Calculations on Hf2Ni [I4/mcm, #140] with PBEsol+DMFT yield an electronic heat capacity coefficient γ of 6.144 mJ/(mol K²).

With PBEsol+DMFT, we obtain for BaSrNi2Zn2Ge4 [C222, #21] (under an applied pressure of 4 GPa) an electronic heat capacity coefficient γ of 13.37 mJ/(mol K²).

With PBEsol+DMFT, we obtain for Co5PdNi2 [R3m] (at 15 GPa) an electronic heat capacity coefficient γ of 91.84 mJ/(mol K²).

Calculations on Ba3Sc2H2O5 [I4/mmm, #139] with r2SCAN meta-GGA yield an isochoric heat capacity (50 K) of 52 J/(mol K), an isochoric heat capacity (100 K) of 112 J/(mol K), an isochoric heat capacity (200 K) of 191 J/(mol K), an isochoric heat capacity (298 K) of 234 J/(mol K), an isochoric heat capacity (600 K) of 278 J/(mol K) and an isochoric heat capacity (1000 K) of 292 J/(mol K).

With r2SCAN, harmonic, at constant volume, we obtain for NbSiB [Cmcm, #63] a harmonic heat capacity at 298 K by r2SCAN of 57.0 J/(mol K).

Calculations on ScRu2In [Cm, #8] with r2SCAN meta-GGA yield an energy above hull of 86 meV/atom, a cohesive energy of 5.05 eV/atom, a states at Fermi level of 0.43 per eV per atom, an unenhanced Sommerfeld coefficient of 4.08 mJ/(mol K²) and a density of 9.05 g/cm³.

Calculations on Zr5Al3N [P63/mcm] with r2SCAN meta-GGA yield an energy above hull of 52 meV/atom, a cohesive energy of 5.69 eV/atom, a states at Fermi level of 0.62 per eV per atom, an unenhanced Sommerfeld coefficient of 13.23 mJ/(mol K²) and a density of 5.53 g/cm³.

Calculations on B3C17 [R-3, #148] with r2SCAN, harmonic, at constant volume yield a harmonic heat capacity at 298 K by r2SCAN of 148 J/(mol K).

With r2SCAN meta-GGA, we obtain for Nb14WMn [P4/mmm, #123] an energy above hull of 17 meV/atom, a cohesive energy of 6.32 eV/atom, a states at Fermi level of 1.04 per eV per atom, an unenhanced Sommerfeld coefficient of 39.2 mJ/(mol K²), a density of 9.06 g/cm³ and a formation energy with spin-orbit coupling of 0.008 eV/atom.

Calculations on CdGaSbTe [R3m, #160] with r2SCAN+rVV10 yield an isochoric heat capacity (50 K) of 44.8 J/(mol K), an isochoric heat capacity (100 K) of 75.2 J/(mol K), an isochoric heat capacity (200 K) of 92.4 J/(mol K), an isochoric heat capacity (298 K) of 96.4 J/(mol K), an isochoric heat capacity (600 K) of 98.8 J/(mol K) and an isochoric heat capacity (1000 K) of 99.6 J/(mol K).

Calculations on CoMnN2 [R3m, #160] with r2SCAN, harmonic, at constant volume yield a harmonic heat capacity at 298 K by r2SCAN of 75.6 J/(mol K).

Calculations on Mn2NiSb6 [P-31m, #162] with r2SCAN meta-GGA yield an energy above hull of 144 meV/atom, a cohesive energy of 2.97 eV/atom, a states at Fermi level of 0.43 per eV per atom, an unenhanced Sommerfeld coefficient of 9.09 mJ/(mol K²), a density of 7.11 g/cm³ and a formation energy with spin-orbit coupling of -0.033 eV/atom.

With PBEsol+DMFT, we obtain for V2CO [P63/mmc, #194] an electronic heat capacity coefficient γ of 6.088 mJ/(mol K²).

Calculations on In6WO12 [R-3, #148] with r2SCAN meta-GGA yield an isochoric heat capacity (50 K) of 68 J/(mol K), an isochoric heat capacity (100 K) of 167 J/(mol K), an isochoric heat capacity (200 K) of 300 J/(mol K), an isochoric heat capacity (298 K) of 372 J/(mol K), an isochoric heat capacity (600 K) of 443 J/(mol K) and an isochoric heat capacity (1000 K) of 462 J/(mol K).

Calculations on Sc3CoIn [P63/mmc, #194] with PBEsol+DMFT yield an electronic heat capacity coefficient γ of 13.725 mJ/(mol K²).

Calculations on Sr6In5Sn [Cmmm, #65] with r2SCAN meta-GGA yield an energy above hull of 62 meV/atom, a cohesive energy of 2.73 eV/atom, a states at Fermi level of 0.54 per eV per atom, an unenhanced Sommerfeld coefficient of 15.2 mJ/(mol K²), a density of 5.06 g/cm³ and a formation energy with spin-orbit coupling of -0.568 eV/atom.